Computed values

Q: What does DFT-PBEsol give for Al8Ni7Co [#47]?
A: The net magnetic moment is 0.46 μB per formula unit.

Q: What does DFT-r2SCAN give for Ru2GeSi [#4]?
A: The net magnetic moment is 0.00 μB per formula unit.

Q: What does r2SCAN+rVV10 give for UCuBr6 [#5]?
A: The net magnetic moment is 1.00 μB per formula unit.

Task: estimate the DFT-HSE06 result for SnAl4C4 [#186].
Answer: net magnetic moment 0.00 μB per formula unit

Q: What does DFT-r2SCAN give for SnHg2Li [#123]?
A: The net magnetic moment is 0.00 μB per formula unit.

Task: estimate the DFT-r2SCAN result for PtFe7N [#119].
Answer: net magnetic moment 20.72 μB per formula unit

Q: What does DFT-r2SCAN give for Pd5Pt4 [I4/mmm]?
A: The net magnetic moment is 0.00 μB per formula unit.

Task: estimate the DFT-r2SCAN result for TlNaSe [#216].
Answer: net magnetic moment 0.00 μB per formula unit

Task: estimate the DFT-r2SCAN result for AuSrSi3 [#107].
Answer: net magnetic moment 0.00 μB per formula unit

Q: What does MS2 give for CoGe [#166] (remark: another spin order may be lower)?
A: The net magnetic moment is 0.91 μB per formula unit.

Task: estimate the DFT-r2SCAN result for AgRa2O3 [C2/m].
Answer: net magnetic moment 0.00 μB per formula unit

Q: What does LDA (VWN) give for Er3CdN [#221] (remark: another spin order may be lower)?
A: The net magnetic moment is 7.17 μB per formula unit.

Task: estimate the DFT-r2SCAN result for Ca2CuGe2 [C2/m].
Answer: net magnetic moment 0.00 μB per formula unit

Q: What does BEEF-vdW give for PbInBr3 [R-3]?
A: The net magnetic moment is 0.00 μB per formula unit.

Task: estimate the DFT-PBE result for NiMnMg4 [#180] (remark: another spin order may be lower).
Answer: net magnetic moment 3.74 μB per formula unit

Q: What does BLYP give for CdCeCsSe3 [#63] (remark: in its own antiferromagnetic order)?
A: The net magnetic moment is 0.00 μB per formula unit.